Within DFT (PBEsol), PbPtO4 [#65] (fixed SnPtO4 cell) is found to have a density of states N(E) averaged over approximately E_F ± 0.2 eV of 0.117 states/eV per atom.
Nb6GaPb [#200] was studied in AM05, where its density of states N(E) averaged over approximately E_F ± 0.2 eV equals 1.499 states/eV per atom.
Within DFT (PBEsol), Sc2SbS [#59] is found to have a density of states N(E) averaged over approximately E_F ± 0.2 eV of 0.552 states/eV per atom, a Hill shear modulus of 50.10 GPa, a Young's modulus (Voigt–Reuss–Hill average) of 125.1 GPa, a ν_VRH of 0.249, a longitudinal sound speed in the polycrystalline material of 5.581 km s⁻¹ and a transverse wave speed c_T in a polycrystalline solid of 3.227 km s⁻¹.
B2 RhAl (ε_biax = -1% in the (110) plane) was studied in rev-vdW-DF2, where its density of states N(E) averaged over approximately E_F ± 0.2 eV equals 0.305 states/eV per atom, its Fermi velocity averaged over the Fermi surface equals 5.239 10⁵ m/s, its energy difference ΔE with respect to the unstrained lattice equals 3.172 meV/atom and its ⟨σ_∥⟩ (tension positive) equals -3.888 GPa.
Hf3C2N [#164] (sheared by +5.4% between the [0001] and [1-100] axes) was studied in rVV10, where its density of states N(E) averaged over approximately E_F ± 0.2 eV equals 0.164 states/eV per atom, its energy difference ΔE with respect to the unstrained lattice equals 21.74 meV/atom and its shear component of the stress tensor equals 10.46 GPa.
Within mBEEF, MgScIrRh [#216] is found to have a density of states N(E) averaged over approximately E_F ± 0.2 eV of 0.395 states/eV per atom and a Fermi velocity averaged over the Fermi surface of 8.121 10⁵ m/s.
Within BLYP, a (0001)-oriented VIr3 surface [#194] (thickness t = 4.3 Å) is found to have a density of states N(E) averaged over approximately E_F ± 0.2 eV of 1.292 states/eV per atom.
The (10-10) surface of Ca2PdAl3 [P63/mmc] (4.8 Å film) was studied in r2SCAN+SOC, where its density of states N(E) averaged over approximately E_F ± 0.2 eV equals 0.843 states/eV per atom.
LaSn [#63] (sheared by +3% between the [100] and [010] axes) was studied in r2SCAN+SOC, where its density of states N(E) averaged over approximately E_F ± 0.2 eV equals 0.750 states/eV per atom and its Fermi velocity averaged over the Fermi surface equals 3.451 10⁵ m/s.
Pd3Zn2Al [#65] (fixed Cu3Zn2Al cell) was studied in r2SCAN meta-GGA, where its density of states N(E) averaged over approximately E_F ± 0.2 eV equals 0.346 states/eV per atom.
PdPt5Fe2 [I4/mmm] was studied in DFT (PBEsol) (remark: not the ground state), where its density of states N(E) averaged over approximately E_F ± 0.2 eV equals 1.141 states/eV per atom, its degree of spin polarisation around E_F equals -41.83 %, its Hill shear modulus equals 90.80 GPa, its Young's modulus (Voigt–Reuss–Hill average) equals 242.5 GPa, its stiffness matrix element C11 equals 398.2 GPa and its stiffness matrix element C12 equals 147.1 GPa.
Sc2MgSi2 [P4/mbm] was studied in DFT (PBEsol) (remark: doubtful), where its density of states N(E) averaged over approximately E_F ± 0.2 eV equals 0.384 states/eV per atom.
η-AuSn4 [#68] (ε_biax = +1.6% in the (001) plane) was studied in HSE03+SOC, where its density of states N(E) averaged over approximately E_F ± 0.2 eV equals 0.418 states/eV per atom, its energy difference ΔE with respect to the unstrained lattice equals 3.810 meV/atom and its ⟨σ_∥⟩ (tension positive) equals 1.368 GPa.
Within DFT (PBEsol), YPdGeSi [#63] is found to have a density of states N(E) averaged over approximately E_F ± 0.2 eV of 0.312 states/eV per atom.
Within BLYP, a (110)-oriented WRu2Al surface [#225] (thickness t = 8.6 Å) is found to have a density of states N(E) averaged over approximately E_F ± 0.2 eV of 0.665 states/eV per atom.
Y2Pt4InGa [#164] was studied in SCAN, where its density of states N(E) averaged over approximately E_F ± 0.2 eV equals 0.508 states/eV per atom.